formula	space group	functional	result
CuZn$_2$O$_3$	P3m1	MACE-MPA-0 (machine-learned potential)	unit cell volume 73.48 Å³; number of formula units Z 1
MgZnO$_2$	I4$_1$/amd	PBEsol	unit cell volume 152.8 Å³; number of atoms in the cell 16
In5GaP6	P-4m2	r2SCAN	volume of the unit cell 297.1 Å³; number of atoms in the cell 12
NaNi2P2	I4/mmm	r2SCAN+rVV10	conventional cell volume 134.2 Å³; number of formula units Z 2
CoCuSi$_4$	P4/mmm	PBEsol	unit cell volume (6 atoms) 79.98 Å³
Sr$_{16}$MnCr$_7$Sb$_8$O$_{48}$	I4/m	HSE06	unit cell volume (Z = 2) 1947 Å³; volume per atom 12.17 Å³
ErPdZn	P-62m	r2SCAN	conventional cell volume (Z = 3) 169.9 Å³
Y$_2$Zn$_3$Sn	P3m1	r2SCAN	cell volume 128.2 Å³; number of atoms in the cell 6
BiTe$_2$Cl$_4$	P-1	rev-vdW-DF2	unit-cell volume 449.1 Å³; number of atoms in the cell 14
cubic SnTiO3	Pm-3m	PBE	unit-cell volume (Z = 1) 61.49 Å³
Ga5AlAs6	R3	PET-OMat-S (machine-learned potential)	cell volume (hexagonal axes, Z = 3) 855.6 Å³
NaAuSe	P63/mmc	PBEsol	volume of the unit cell (6 atoms) 135.7 Å³